Simulation summary

* Ni2Sr3Sb4 (C2/m, no. 12): r2SCAN+rVV10 average atomic basin volume of strontium from Bader analysis 20.2 Å3, average atomic basin volume of nickel from Bader analysis 20.6 Å3, average atomic basin volume of antimony from Bader analysis 35.8 Å3
* Bi2Ti2ZrSc (I4mm, no. 107): r²SCAN average atomic basin volume of scandium from Bader analysis 13.1 Å3, average atomic basin volume of zirconium from Bader analysis 19.0 Å3, average atomic basin volume of titanium from Bader analysis 15.6 Å3, average atomic basin volume of bismuth from Bader analysis 34.7 Å3